Calculated properties

According to r²SCAN, Zr6WIr5 (Immm) has an E_hull of 101 meV per atom, a cohesive energy (E_coh) of 7.22 eV/atom, a N(EF) of 0.85 per eV per atom, an unenhanced Sommerfeld coefficient γ of 24.1 mJ/(mol K²), a density of 13.07 g cm⁻³ and a spin-orbit-corrected formation energy per atom of -0.729 eV/atom.